1. InIrTh (space group P-62m, #189): r2SCAN meta-GGA cell volume V 204.4 Å³, number of formula units Z 3
2. In3Al2P4As (space group Cm): r2SCAN meta-GGA unit cell volume 480.3 Å³, number of formula units Z 2
3. manganese(II) telluride (space group P63/mmc, #194): r2SCAN meta-GGA cell volume (Z = 2) 97.90 Å³, volume per atom 24.48 Å³
4. MgSrS2O8 (space group R-3, #148): DFT (PBEsol) volume of the unit cell (hexagonal axes) 421.5 Å³, number of formula units Z 3
5. NbTiHfN3 (space group Imm2, #44): DFT (PBEsol) unit cell volume (Z = 2) 125.3 Å³
6. FeCo2 (space group I4/mmm): r2SCAN meta-GGA cell volume 67.38 Å³, number of atoms in the cell 6
7. Pt2ZrIn (space group P63/mmc): r2SCAN meta-GGA cell volume 149.8 Å³, number of formula units Z 2
8. Ni4Mn12TaTi3Zr4 (space group R3, #146): r2SCAN meta-GGA cell volume V (hexagonal axes, Z = 3) 1074 Å³
9. defect chalcopyrite zinc aluminum selenide: PET-OMAD-S (machine-learned potential) volume of the conventional unit cell 329.5 Å³, number of atoms in the cell 14, volume per atom 23.54 Å³
10. GaInS2 (space group P63mc, #186): r²SCAN+D4 unit cell volume 191.8 Å³, number of formula units Z 2
11. ordered Bi4Te1.5Se1.5 (space group C2/m, #12): DFT (PBE) unit cell volume (28 atoms) 951.0 Å³
12. ordered In0.5Ga0.5As (space group P3m1, #156): DFT (PBE) volume of the unit cell (12 atoms) 320.3 Å³
13. Bi2Y3Se (space group P-3m1, #164): r²SCAN+rVV10 unit cell volume (6 atoms) 171.2 Å³
14. ordered Ge0.75Si0.25O2 (space group Pmm2, #25): rigid-ion Morse (force field) cell volume V (24 atoms) 219.5 Å³, volume per atom 9.147 Å³
15. ordered Ba0.75Sr0.25MnF4 (space group Cm, #8): PBE+U unit cell volume 785.8 Å³, number of atoms in the cell 48
16. Hg5Se3Te2 (space group R3m, #160): PET-OMAD-S (machine-learned potential) unit cell volume (hexagonal axes) 934.3 Å³, number of formula units Z 3, volume per atom 31.14 Å³
17. WNbHf4Se6Te6 (space group P1, #1): rVV10 unit cell volume 494.7 Å³, number of atoms in the cell 18
18. PtCoBaO4 (space group Pmmn, #59): r²SCAN+U unit cell volume 407.1 Å³, number of formula units Z 4
19. CuPdLaCa (space group F-43m, #216): HSE06 hybrid DFT cell volume (Z = 4) 380.4 Å³, volume per atom 23.78 Å³
20. HfTa6SiC4 (space group P-6m2, #187): MACE-MPA-0 (machine-learned potential) unit cell volume (12 atoms) 161.9 Å³
21. SnGe2SiO8 (space group Cmm2, #35): DFT (PBE) conventional cell volume 239.6 Å³, number of formula units Z 2, volume per atom 9.983 Å³
22. RuRbAs (space group P4/nmm, #129): r²SCAN+rVV10 unit cell volume 189.1 Å³, number of formula units Z 2
23. VO2F (space group P21/c): r²SCAN+U+rVV10 unit-cell volume (32 atoms) 393.6 Å³
24. half-Heusler BiPtLu: LAK cell volume 305.3 Å³, number of formula units Z 4
25. NiCoSi4 (space group P4/mmm, #123): DFT (PBE) unit-cell volume 77.96 Å³, number of atoms in the cell 6
26. ordered Al0.5Ga0.5P0.5As0.25Sb0.25 (space group Pmm2, #25): DFT (PBEsol) cell volume 182.9 Å³, number of atoms in the cell 8, volume per atom 22.86 Å³
27. Ni3PH (space group R-3c, #167): r2SCAN meta-GGA unit-cell volume (hexagonal axes, 30 atoms) 272.4 Å³, volume per atom 9.080 Å³
28. WVHfSi6 (space group Fmm2, #42): DFT-LDA unit-cell volume 494.8 Å³, number of formula units Z 4
29. Rh2As2TeSe (space group P21, #4): HSE06 hybrid DFT unit cell volume 221.8 Å³, number of formula units Z 2
30. LuLiTe2 (space group P-3m1, #164): HSE06 hybrid DFT volume of the unit cell 110.3 Å³, number of formula units Z 1
31. ordered Ge0.5Si0.5CrSe3 (space group R3, #146): DFT-LDA unit cell volume (hexagonal axes, 30 atoms) 628.5 Å³
32. Ba3Cu4P2 (space group P-3m1): vdW-DF-cx unit cell volume (9 atoms) 207.1 Å³